InMg2SrGe (No. 107) / DFT (PBEsol) / density of states within about 0.4 eV of the Fermi level: 0.299 states/eV per atom
CoIr8 (No. 139), neutral Ir vacancy (VIr) (next to 2 Co and 10 Ir), calculated in a cell of 27 atoms / DFT (r2SCAN) / density of states within about 0.4 eV of the Fermi level: 1.020 states/eV per atom / spin polarisation near the Fermi level: 1.55 % / net spin moment of the cell: 4.93 μB / largest spin moment on one atom: 1.926 μB
NbIr (P4/mmm) / optB88-vdW / density of states within about 0.4 eV of the Fermi level: 0.857 states/eV per atom
Al9Co2Sr (No. 191), Pt at the Co position (PtCo), 1 out of 4 / AM05 / density of states within about 0.4 eV of the Fermi level: 0.232 states/eV per atom